First-principles data

HSE06 fit to orders gives Cu5V2O10 (space group P-1) (transition: Néel) a Néel temperature in the mean-field approximation from a fit to HSE06 energies of magnetic configurations of 71 K, a Curie-Weiss temperature from HSE06 energy mapping of -24 K and a magnon bandwidth W from a fit to HSE06 energies of magnetic configurations of 54 meV.